usovite (Ba2CaMgAl2F14), (310) surface plane, terminated by a half layer of F over 3 F, a half layer of F and 2 F by r²SCAN -> E − E_VBM of occupied surface states 0.67 eV, energy of the lowest unoccupied surface state below the CBM 0.28 eV, isotropic part of the surface stress tensor (positive for tension) 1.2 N/m
Sn3GeO8(001) surface (Immm, orthorhombic), terminated by 2 O over Sn3GeO4 by r²SCAN -> E − E_VBM of occupied surface states 0.36 eV, isotropic part of the surface stress tensor (positive for tension) 0.9 N/m
La5Si3N9(111) surface (Cmce, orthorhombic), terminated by N over N (out of SiN), Si, a half layer of N, Si (out of SiN), LaN, N, N and La by r²SCAN -> E − E_VBM of occupied surface states 0.47 eV, energy of the lowest unoccupied surface state below the CBM 0.57 eV, isotropic part of the surface stress tensor (positive for tension) 0.0 N/m